Within r2SCAN+rVV10, Pm-3m MgAg(100) on Pa-3 SrN2O6(100) is found to have a shortest distance across of 1.88 Å and an interface dipole of -1.21 eV.
Within r²SCAN, Ca<sub>3</sub>Rh<sub>2</sub>Pd<sub>2</sub>As<sub>4</sub> (space group No. 164) is found to have a bulk modulus of 83 GPa.
Within PBEsol, a (001) film of MoIr<sub>2</sub> (film thickness ca. 11 Å, {0001} surface in the underlying hexagonal setting) is found to have a lattice constant a of 2.747 Å, a lattice constant b of 14.32 Å, a mean distance to the nearest neighbour of 2.643 Å and a height between the outermost atoms of 8.682 Å.
Within r2SCAN+rVV10, SbXeF<sub>7</sub> (space group No. 14) is found to have a calculated least direct gap of 3.42 eV and a calculated band gap with spin-orbit coupling of 3.23 eV.
Within HSE06, Sr<sub>2</sub>MnPdO<sub>6</sub> (space group No. 148) is found to have a calculated band gap of 0.92 eV.
Within r²SCAN, Sm<sub>2</sub>Pt<sub>6</sub>P<sub>3</sub> (space group No. 141) is found to have a volume of 17.5 Å³ per atom.
magnesium monoxide (for T = 300 K) was studied in r²SCAN, where its cubic forces at classical thermal displacements percent of harmonic equals 12, its four phonon percent of heat carrying phonons scattering equals 10 and its tunnelling percent of conductivity equals 0.00.
Within r²SCAN, CuHgSeCl (space group No. 55) is found to have a mean on site force constant (Cu) of 70 N/m, a mean on site force constant (Hg) of 99 N/m, a mean on site force constant (Se) of 152 N/m and a mean on site force constant (Cl) of 50 N/m.
PdAuZn2 (space group Pmma) was studied in r²SCAN, where its electrons per atom (filled shells, Pd 4d) equals 9.6, its band centre from the Fermi level (filled shells, Pd 4d) equals -3.18 eV, its electrons per atom (filled shells, Au 5d) equals 9.8, its band centre from the Fermi level (filled shells, Au 5d) equals -5.18 eV, its electrons per atom (filled shells, Zn 3d) equals 10 and its band centre from the Fermi level (filled shells, Zn 3d) equals -7.65 eV.
Within r2SCAN with hybrid band edges, an a-Hf<sub>0.7</sub>Ta<sub>0.3</sub>O<sub>2.15</sub>/GaN gate stack (remark: a learned potential made the glass) is found to have a hole barrier of 1.136 eV.
V<sub>3</sub>Hf<sub>3</sub>GeSi<sub>2</sub> (space group No. 189) was studied in PBEsol, where its density of states within about 0.2 eV of the Fermi level equals 0.721 states/eV per atom.
Ca2AgAl (space group P21/m) was studied in r²SCAN, where its interband ε2 (3 eV) equals 3.4 and its interband ε2 (5 eV) equals 3.4.
Within r²SCAN, Ca5P8 (space group C2/m) (at 300 K) is found to have a lattice thermal conductivity of 5.0 W/(m K), an isotopically pure lattice thermal conductivity of 5.1 W/(m K), a lattice thermal conductivity in 100 nm grains of 3.5 W/(m K), a lattice thermal diffusivity of 3.1 mm²/s, an isochoric heat capacity of 1.63 MJ/(m³ K) and a heat capacity weighted anharmonic linewidth percent of frequency of 1.2.
Within r2SCAN+rVV10, IrTh2I2 (space group No. 12) is found to have a permittivity at 633 nm (ε1) of 7.8 and a permittivity at 633 nm (ε2) of 4.2.
Y<sub>2</sub>CuAu<sub>4</sub>Al<sub>3</sub> (space group No. 115) was studied in r²SCAN, where its interband ε2 (3 eV) equals 9.0 and its interband ε2 (5 eV) equals 7.2.
Within PBEsol, LaCu<sub>2</sub>Ga<sub>3</sub> (space group No. 191) is found to have a bulk modulus of 99 GPa.